AgGaGeS4 [I-4], Fe_Ga | HSE | (0/−1) level relative to the valence band maximum 1.40 eV | (0/−1) level's depth below the conduction band minimum 1.68 eV